Computed values

delta-hafnium nitride
functional: r2SCAN, harmonic
top of the phonon spectrum by r2SCAN: 535 cm⁻¹
lowest phonon among the waves that double the cell (negative if imaginary) by r2SCAN: 118 cm⁻¹
ratio of the lowest phonon gap's upper edge to its lower by r2SCAN (1 if there is no gap): 2.706